Compound & Symmetry & Method & Remark & Result \\
\hline
Cs2Rb3LiF6 & No. 5 & DFT-PBEsol & - & unit-cell volume (Z = 2) 538.0 Å³; volume per atom 22.41 Å³ \\
SiO2 & Pna21 & DFT-PBEsol & - & unit-cell volume 158.8 Å³; number of atoms in the cell 12 \\
ZrIr2Zn & No. 225 & DFT (LDA) & - & unit-cell volume (Z = 4) 240.4 Å³ \\
cubic hafnium oxide & No. 225 & DFT (LDA) & - & unit-cell volume (12 atoms) 123.8 Å³ \\
La3RhNTe & No. 11 & r2SCAN+rVV10 & - & unit-cell volume (Z = 2) 359.0 Å³ \\
hcp titanium & - & GFN1-xTB (tight binding) & - & unit-cell volume 36.59 Å³; number of atoms in the cell 2 \\
Ti3Mn3InSb & No. 38 & DFT-PBEsol & doubtful & unit-cell volume (Z = 2) 246.2 Å³ \\
Sc5SeO4 & No. 166 & DFT-PBEsol & - & unit-cell volume (hexagonal axes, 30 atoms) 369.4 Å³ \\
ordered Sn0.25Si0.75 & No. 115 & WC & - & unit-cell volume 92.96 Å³; number of atoms in the cell 4; volume per atom 23.24 Å³ \\
TlCaBr3 (thallium calcium bromide) & No. 63 & r2SCAN+rVV10 & - & unit-cell volume (Z = 4) 634.6 Å³; volume per atom 31.73 Å³ \\
HfSnSiGeO8 & No. 82 & DFT (r2SCAN) & - & unit-cell volume (Z = 2) 240.0 Å³ \\
LaAgW2O8 (silver lanthanum tungstate) & No. 82 & r2SCAN+rVV10 & - & unit-cell volume (Z = 2) 330.5 Å³ \\